Crystal & Method & Shortest distance across [Å] & Interface dipole [eV] \\
\hline
Fm-3m Cu(110) on F-43m BeSe(110) & r2SCAN+rVV10 & 2.37 & -0.14 \\
Ag(110)/Li$_{2}$AgSb(110) stack, coincidence cell 2 & r2SCAN+rVV10 & 2.57 & 0.203 \\
P63/mmc Zr(0001) on F-43m CdS(111)A, fit 2 & r2SCAN+rVV10 & 2.52 & 0.0420 \\
Pnma SrNbO3(010) on Pm-3m UO3(100) & r2SCAN+rVV10 & 2.45 & -3.31 \\
Nb$_{3}$Pt(100)/B$_{6}$O(01$\bar{1}$2) stack & r2SCAN+rVV10 & 2.12 & -0.0652 \\
WN(10$\bar{1}$0)/CsN$_{3}$(110) stack & r2SCAN+rVV10 & 3.40 & 1.60 \\
Ta$_{5}$N$_{6}$(10$\bar{1}$0)/Sr$_{3}$SiO(010) stack & r2SCAN+rVV10 & 1.87 & 1.70 \\
CoAl(110)/hexagonal CdSe(11$\bar{2}$0) stack & r2SCAN+rVV10 & 2.35 & 0.33 \\